DFT results

At the r2SCAN level, monoclinic barium orthoborate (Ba$_{3}$(BO$_{3}$)$_{2}$) in C2/m, no. 12 shows an energy separation between the two highest valence bands of 0.13 eV.